Calculated properties

- tetragonal Sr<sub>4</sub>Ru<sub>2</sub>CoNiSi<sub>4</sub> (#121): HSE12s unit-cell volume (Z = 2) 575.1 Å³, volume per atom 23.96 Å³
- monoclinic LaIn<sub>2</sub>BiTeS<sub>3</sub> (#6): PET-OMat-S (machine-learned potential) cell volume (Z = 1) 246.0 Å³
- tetragonal Zr<sub>2</sub>Ga (#139): PET-OMAD-S (machine-learned potential) volume of the unit cell (6 atoms) 116.8 Å³
- Li2V2P6O18·14H2O (P1): r2SCAN+U unit cell volume 641.2 Å³, number of formula units Z 1